Simulation summary

Tersoff (force field) gives lonsdaleite germanium (+2.4% uniaxial strain along [11-20], other dimensions held) a lowest optical phonon at the zone centre (negative if imaginary) of 108.0 cm⁻¹.